At the PET-OMAD-S (machine-learned potential) level, LaTa2Ge2 (space group I4/mmm) shows a unit-cell volume (Z = 2) of 201.9 Å³.
According to r2SCAN+U, LiYCu2As2 (space group P-3m1) has a unit-cell volume of 99.00 Å³ and a number of formula units Z of 1.
At the PET-OMat-S (machine-learned potential) level, In6P3BiSb2 (space group P3m1) shows a unit-cell volume (Z = 1) of 382.6 Å³.
According to DFT (PBEsol), Cu4In3ScO8 (space group C2/m) has a unit-cell volume (32 atoms) of 430.0 Å³ and a volume per atom of 13.44 Å³.
At the DFT (PBEsol) level, GeIn (space group Pm-3m) shows a unit-cell volume (Z = 1) of 43.63 Å³.
At the HSE06+D3(BJ) level, MgSnO2 (space group I4mm) shows a unit-cell volume (8 atoms) of 130.6 Å³ and a volume per atom of 16.32 Å³.
According to PET-OMat-S (machine-learned potential), InGaAlAs3 (space group P3m1) has a unit-cell volume (6 atoms) of 153.6 Å³.
According to r2SCAN meta-GGA, AgPH2 (space group P3_121) has a unit-cell volume of 198.2 Å³ and a number of formula units Z of 3.